Simulation summary

At the r²SCAN level, CuK₂S₂Se₂V (space group P1̄) shows a magnetic moment of 0.0 μB/atom.

At the r²SCAN+rVV10 level, Al₃In₂LiS₈ (space group Imm2) shows a magnetic moment of 0.0 μB/atom.

At the r²SCAN+rVV10 level, BiGaMgS₄ (space group P4/nnc) shows a magnetic moment of 0.0 μB/atom.

At the r²SCAN level, rock-salt PbTe (space group Fm3̄m) shows a magnetic moment of 0.0 μB/atom.

According to r²SCAN+U, CeO₈Rb₃V₂ (space group P3̄m1) has a magnetic moment of 0.1 μB/atom.

At the r²SCAN+rVV10 level, LiInI4 (space group P21/c) shows a magnetic moment of 0.0 μB/atom.

At the r²SCAN level, AgCl₆LiTc (space group P3̄1c) shows a magnetic moment of 0.0 μB/atom.

At the r²SCAN level, Co₁₂P₇ (space group P6̄) shows a magnetic moment of 0.0 μB/atom.

At the r²SCAN+D4 level, BiClCu₃O₈Se₂ (space group Pmmn) shows a magnetic moment of 0.2 μB/atom.

According to r²SCAN, Co₃Mn₄Ni (space group Im3̄m) has a magnetic moment of 2.1 μB/atom.

At the r²SCAN level, O₈SnW₂ (space group P2/c) shows a magnetic moment of 0.0 μB/atom.

At the r²SCAN level, AsB₃P₂ (space group Cmc2₁) shows a magnetic moment of 0.0 μB/atom.

According to r²SCAN, Nb₂O₁₅P₄ (space group P2₁) has a magnetic moment of 0.0 μB/atom.

According to HSE, Al₃As₄Ga (space group Pmn2₁) has a magnetic moment of 0.0 μB/atom.

According to r²SCAN+U, MgO₁₃P₃V₃ (space group P2₁/m) has a magnetic moment of 0.1 μB/atom.

At the HSE level, Ag₆Au₂Mn (space group P1̄) shows a magnetic moment of 0.5 μB/atom.

At the r²SCAN+rVV10 level, BiPb₃ (space group Pm3̄m) shows a magnetic moment of 0.0 μB/atom.

According to r²SCAN+U+rVV10, Br₃FMn₂ (space group C2/m) has a magnetic moment of 0.0 μB/atom.

At the r²SCAN level, AuInNi₄ (space group F4̄3m) shows a magnetic moment of 0.3 μB/atom.

At the r²SCAN level, Hf2Co2Zn (space group Immm) shows a magnetic moment of 0.0 μB/atom.

At the r²SCAN+rVV10 level, AgO₅TiV (space group P2₁/c) shows a magnetic moment of 0.0 μB/atom.

According to GGA-PBEsol, rhombohedral BiFeO₃ (space group R3c) (-2% biaxial strain in the (0001) plane) has a magnetic moment of 0.0 μB/atom. In the lab, BiFeO3 (perovskite) shows a saturation moment per atom of 0.01 μB (in a saturating field, 5 K, weak ferromagnetism of canted antiferromagnet, epitaxial film, SQUID magnetometry).

At the r²SCAN level, ScV(BO3)2 (space group R-3) (remark: the magnetic order is undecided) shows a magnetic moment of 0.2 μB/atom.

At the r²SCAN level, Mg5Si (space group Cmcm) shows a magnetic moment of 0.0 μB/atom.

According to r²SCAN, Ru₅Si₃ (space group P4/mmm) has a magnetic moment of 0.0 μB/atom.

At the r²SCAN+rVV10 level, F₂O₆Rb (space group C2/m) shows a magnetic moment of 0.0 μB/atom.

According to r²SCAN+rVV10, Mn₂O₇Ta₂ (space group C2/m) (remark: not the ground state) has a magnetic moment of 0.9 μB/atom.

According to HSE, As₂CoLaNi (space group I4̄m2) has a magnetic moment of 0.4 μB/atom.

According to r²SCAN+rVV10, RbCdBr3 (space group Pnma) has a magnetic moment of 0.0 μB/atom.

At the vdW-DF-cx level, cubic Laves phase Co₂Hf shows a magnetic moment of 0.2 μB/atom.

According to r²SCAN, Y2TeS2 (space group Immm) has a magnetic moment of 0.0 μB/atom.

According to HSE, GeO₄Zn₂ (space group P4₁22) has a magnetic moment of 0.0 μB/atom.